DFT results

compound & space group & system & method & remark & result \\
\hline
Ba2FFeO3 & P4/nmm & (100) facet, terminated by Ba2FFeO3 over Ba2FFeO3, from the bulk band edges & HSE06 & - & surface ionisation energy 4.5 eV \\
AsBiN & Cm & (001) facet, terminated by Bi over As, from the bulk band edges & r²SCAN+rVV10 & - & surface ionisation energy 3.7 eV \\
beta-O3W & Pbcn & (101) facet, terminated by 0.5 W (out of WO) over W0.5O (out of WO), 2 O, 2 O, WO, WO and 2 O, from the bulk band edges & r2SCAN & - & surface ionisation energy 8.5 eV \\
Gd2GeO5 & Pnma & (001) facet, terminated by O over Gd, from the bulk band edges & r2SCAN & - & surface ionisation energy 5.6 eV \\
calcium bismuth oxide CaBi2O6 & P-31m & (0001) facet, terminated by a half-occupied layer of Ca over 3 O, from the bulk band edges & r2SCAN & - & surface ionisation energy 6.4 eV \\
barium strontium titanium oxide Ba7SrTi8O24 & I4mm & (110) facet, terminated by a half-occupied layer of O over Ba4Ti4O4, from the bulk band edges & r2SCAN & - & surface ionisation energy 6.4 eV \\
Ho2O2S & P-3m1 & (01-11) facet, terminated by O over Ho, from the bulk band edges & r2SCAN & 4f levels left out & surface ionisation energy 5.7 eV \\
zinc scandium oxide ZnSc2O4 & Fd-3m & (100) facet, terminated by a half-occupied layer of Zn over Sc2O4, from the bulk band edges & r2SCAN & - & surface ionisation energy 5.9 eV \\
SSeZr & P2/m & sheet, 3 ML & HISS & - & surface ionisation energy 6.8 eV \\
RuSi2 & Cmce & (001) surface, ending in Ru over 2 Si, from the bulk band edges & HSE06 & - & surface ionisation energy 4.8 eV \\
AlBrF4 & P21/c & (101) facet & r2SCAN & - & surface ionisation energy 8.8 eV \\
BaFeF4 & Cmc21 & (110) surface, ending in F over Ba, from the bulk band edges & r²SCAN+U & - & surface ionisation energy 3.7 eV \\
monazite-type O4SeSr & - & (001) facet, d_slab = 10.4 Å & HSE06 & - & surface ionisation energy 8.6 eV \\
Sn5S6Se4 & - & N substituting for S (site 2 of 3) in a sheet, 1 in 12 & HSE12 & doubtful & ionisation energy 6.8 eV \\
barium gallium aluminum selenide BaGaAlSe4 & P4/nbm & (110) facet, terminated by a half-occupied layer of Ba over Se, from the bulk band edges & r²SCAN+rVV10 & - & surface ionisation energy 4.2 eV \\
strontium tin oxide Sr2SnO4 & Cmce & (110) facet, d_slab = 7.8 Å & r²SCAN+D3(BJ) & - & surface ionisation energy 5.1 eV \\
CrGdO6Te & P-31c & (10-12) facet & r²SCAN+U & - & surface ionisation energy 5.4 eV \\
GeSiSn2 & P21/m & (010) facet, slab thickness 4.3 Å, H-passivated & r2SCAN & - & surface ionisation energy 5.1 eV \\
silver indium aluminum selenide Ag3InAl2Se6 & I-4 & (105) facet, terminated by InSe over Se, from the bulk band edges & HSE06 & - & surface ionisation energy 6.3 eV \\
scheelite O4ScV & - & (001) facet, d_slab = 10.5 Å & r2SCAN & - & surface ionisation energy 8.1 eV \\